{"formula": "AlInCu2Te4", "sg": "I-4, No. 82", "xc": "r²SCAN+rVV10 shifted to the HSE06 gap", "static refractive index n(0)": 3.00, "clamped-ion dielectric permittivity ε(∞)": 9.01, "optical constant n at 589 nm": 3.62, "optical anisotropy Δn in the long-wavelength limit": 0.039, "optical anisotropy Δn (589 nm)": 0.005, "absorption threshold for vertical transitions at α = 1 μm⁻¹ [eV]": 1.58}
{"formula": "BiCaNaO3", "sg": "C2/c, No. 15", "xc": "r²SCAN shifted to the HSE06 gap", "static refractive index n(0)": 2.27, "clamped-ion dielectric permittivity ε(∞)": 5.13, "optical constant n at 589 nm": 2.40, "optical anisotropy Δn in the long-wavelength limit": 0.127, "optical anisotropy Δn (589 nm)": 0.194, "Abbe value": 11}